Computed values

When Cu3VSe4 (space group I-42m) is calculated with r2SCAN, the net moment per formula unit is 0.00 μB.

When LuYTe₃ (space group #160) is calculated with HSE06+D3, the net magnetic moment is 0.00 μB per formula unit.

When CuSbF₆ (space group #148) is calculated with MS0, the magnetic moment is 0.10 μB/formula unit.

We ran r2SCAN on HfZr₁₆Si₇ (space group #97) and found that its magnetic moment is 0.00 μB/formula unit.

When WNiSi (space group #63) is calculated with r2SCAN, the total magnetic moment per formula unit is 0.00 μB.

When HoVO4 (space group I41/a) is calculated with HSE06 (remark: 4f moments left out), the net magnetic moment is 0.00 μB per formula unit.

We ran r2SCAN on Na₄Co₃O₆ (space group #8) (remark: another spin order may be lower) and found that its magnetic moment per formula unit is 6.99 μB.

We ran PBE on Zr₂Fe₃Si (space group #166) and found that its magnetic moment is 3.99 μB per formula unit.